First-principles data

Formula	Space group	Case	Functional	Remark	Defect formation energy [eV]
SnPtSc<sub>2</sub>	P2<sub>1</sub>/m, no. 11	neutral Sc vacancy (next to 4 Pt, 5 Sc and 3 Sn), 32-atom host supercell, chemical potentials taken from the elemental phases	hybrid DFT (HSE06)	doubtful: it includes the strain energy of another functional's geometry	2.89
MgBiSe<sub>2</sub>I	C2/m, no. 12	neutral Bi vacancy, bismuth chemical potential at its upper limit	DFT (r2SCAN)	-	3.00
Sn<sub>2</sub>GeSi	P6<sub>3</sub>mc, no. 186	neutral Ge vacancy, 32-atom host supercell, chemical potentials taken from the elemental phases	PET-MAD-S 1.6 (machine-learned potential)	-	0.44
Nb10Si6C	P-31m	neutral Si vacancy, 34-atom cell, from the pure elements	r²SCAN+SOC	-	3.47
Li18Cd11Sn9SbHS39	P1	neutral Cd vacancy, Cd-rich	DFT (r2SCAN)	-	0.39
Au<sub>2</sub>BaSiSe<sub>4</sub>	I222, no. 23	neutral antisite Si on the Au sublattice, 32-atom host supercell, chemical potentials taken from the elemental phases	rev-vdW-DF2	doubtful: it includes the strain energy of another functional's geometry	1.69
SnAg<sub>2</sub>AsSe<sub>4</sub>	P1, no. 1	neutral As vacancy, 32-atom host supercell, chemical potentials taken from the elemental phases	optB88-vdW	doubtful: it includes the strain energy of another functional's geometry	0.66
Cu2Cr3HfS8	Pmna	neutral Hf vacancy, Hf-rich	DFT (r2SCAN)	-	7.56